Calculations on intermetallic K₂LiInBi₂ [No. 72] with r²SCAN+rVV10 yield an E_hull of 0.0 meV atom⁻¹, a cohesive energy Ec of 2.41 eV per atom, a mass density of 5.17 g/cm3 and a ΔHf (incl. SOC) of -0.537 eV per atom.
With DFT-r2SCAN, we obtain for the strontium zirconium oxide Sr₂Zr₃O₈ [No. 12] a position of the hole polaron level relative to the valence band edge of 2.15 eV and a self-trapped hole (STH) binding energy of 0.772 eV.
Calculations on TlBiTeSe [No. 160] with r²SCAN+rVV10 shifted to the HSE06 gap yield a theoretical excess of the optical onset over the energy gap of 0.47 eV, an E_onset (direct absorption, α = 10/μm) of 1.63 eV, a linear absorption coefficient (direct transitions, 589 nm) of 39 per μm and an ideal solar cell efficiency for a 0.5 μm thick absorber with direct absorption only of 16.3 %.
Calculations on the samarium molybdenum oxide Sm₄Mo₄O₁₁ [No. 55] with r²SCAN+U yield an effective mass of electrons of 17.00 m_e.
With DFT-r2SCAN, we obtain for CaGe [Cmcm] (-3% biaxial strain in the (001) plane) a lowest ω_opt(Γ) (< 0 if imaginary) of 105.9 cm⁻¹.
Calculations on FePt [Pm-3m] with DFT (LDA) (remark: not the ground state) yield a DOS near EF (about ±0.2 eV) of 1.566 states/eV per atom, a mean Fermi speed of 2.890 10⁵ m/s, an electron spin polarization in an energy window around EF of -82.42 % and a largest atomic spin magnetic moment of 3.031 Bohr magnetons. Experimentally, FePt (CuAuI type, P4/mmm) has an ordered moment of 2.8 μB (for Fe, 300 K, atomically ordered).
With DFT-r2SCAN, we obtain for HfRuSi [P-62m] an EFG tensor eigenvalue Vzz for Hf of -6.66 ×10²¹ V/m², a Hf quadrupolar asymmetry parameter ηQ of 0.28, a magnitude of e²qQ/h at the Hf site of 542 MHz, a position of the highest-frequency peak in the hafnium NQR spectrum of 115 MHz, an EFG tensor eigenvalue Vzz for Ru of 3.47 ×10²¹ V/m² and a Ru quadrupolar asymmetry parameter ηQ of 0.19.
With DFT-r2SCAN, we obtain for the actinium cobalt carbide AcCoC₂ [No. 38] a ρλ along the worst axis of 59.0 ×10⁻¹⁶ Ω m².
Calculations on As substituting for Te in Cd3ZnSe2Te2 [Amm2] (1 in 8) with DFT-HSE06 yield a theoretical largest gap near EF of 1.122 eV and a theoretical HOMO-LUMO energy gap ΔEHL of 0.000 eV.
Calculations on FeRuPt6 [C2/m] with DFT-r2SCAN yield a plasma frequency of 2.53 eV, a Fermi-surface rms average of vF of 2.13 ×10⁵ m/s, a figure of merit ρ0λ of 18.2 ×10⁻¹⁶ Ω m², a minimum plasma energy ħω_p of 2.30 eV, a largest principal plasma frequency of 2.71 eV and a ρ × λ (best axis) of 16.5 ×10⁻¹⁶ Ω m².
With DFT-r2SCAN, we obtain for intermetallic AgCo₄Ni₃ [No. 156] (-2.25% biaxial strain in the (0001) plane) a DOS near EF (about ±0.2 eV) of 0.897 states/eV per atom, an electron spin polarization in an energy window around EF of -69.38 %, a largest atomic spin magnetic moment of 1.860 Bohr magnetons, an E_strain of 16.63 meV atom⁻¹ and a direction-averaged in-plane stress σip (positive for tension) of -10.59 GPa.
With r²SCAN+rVV10 with HSE06 band edges, we obtain for lanthanum copper oxysulfide (001) covered by yttrium disilicate (110) a VBO (Y₂Si₂O₇ − LaCuOS) of -2.17 eV and a CBO (Y₂Si₂O₇ − LaCuOS) of 1.59 eV.